DFT results

According to RPBE, defect chalcopyrite Ga2ZnS4 in I-4 has a unit cell volume of 317.9 Å³, a number of atoms in the cell of 14 and a volume per atom of 22.71 Å³.